Simulation summary

formula & symmetry & case & theory & longest distance from Sr to its first shell of neighbours [Å] & strain normal to the (001) plane [%] \\
\hline
Tl$_{3}$Sr$_{2}$BaS$_{3}$Cl$_{3}$ & Cm & +2% biaxial strain in the (001) plane & DFT-r2SCAN & 2.994 & -1.937 \\